DFT results

HfO₂ (Pca2₁), zirconium–yttrium complex (ZrHf–YHf) by HSE06 (remark: shallow levels aren't counted) -> most positive stable charge state 1 e, lowest charge at which the defect is stable -1 e
Pnma Ni₃B(001)/P1̄ HfZrO₄(101) [baddeleyite (-101)] stack by r2SCAN+rVV10 -> minimum distance across the interface d_min 1.34 Å, interface dipole Δ 1.52 eV
MoRu₃Sc₂ (Cmmm), 99Ru Mössbauer resonance by r²SCAN -> average isomer shift relative to Ru metal -0.04 mm/s
Co₃Ge₄Sc₂ (Cmce) by r²SCAN -> volume 14.5 Å³/atom
kesterite AgCuSe₄SnZn, conduction electrons by HSE06 + spin-orbit coupling -> maximum PF/τ at 300 K 3.0 ×10¹⁰ W/(m K² s), maximum PF/τ at 600 K 10 ×10¹⁰ W/(m K² s), maximum PF/τ at 900 K 20 ×10¹⁰ W/(m K² s)
C16H16N4O3 (P-1) by r2SCAN+rVV10 -> volume 9.3 Å³/atom
C₂₁H₁₄F₂OS (P2₁) by r2SCAN+rVV10 -> formation energy relative to the convex hull 215 meV/atom, cohesive energy 5.32 eV per atom, theoretical density 1.52 g/cm³
I4̄2d CuBS₂(110)/R3m InSe(0001) stack by r2SCAN+rVV10 -> W_sep 0.24 J/m2, minimum distance across the interface d_min 3.37 Å, interface dipole Δ -0.04 eV
NbB on GaN(0001̄) by r2SCAN with HSE06 band edges (remark: this method failed its lab check) -> electron barrier height 0.16 eV, hole barrier height 3.00 eV
diamond (C) by r²SCAN -> bulk modulus 450 GPa; vs observed: bulk modulus 444 GPa (diamond, 298 K, isothermal, Reuss, from equation of state)
C₁₄H₁₀CdN₁₂S₂ (P2₁/c) by r2SCAN+rVV10 -> elastic stiffness C44 7.0 GPa, elastic stiffness C55 3.3 GPa, elastic stiffness C66 10.8 GPa, elastic stiffness C15 8.6 GPa, elastic stiffness C25 1.1 GPa, elastic stiffness C35 -0.1 GPa
Cu₂Mg₄Zn₃ (C2/m) by r²SCAN -> bare intraband plasma frequency ħω_p 6.55 eV, minimum unscreened ħω_p over polarizations 5.74 eV, first (lowest) plasmon energy 12.14 eV, plasmonic quality factor −ε_1/ε_2 at 633 nm 0.75, solar-weighted absorptance of an optically thick sample 24 %, visible light transmittance of a 10 nm film 17 %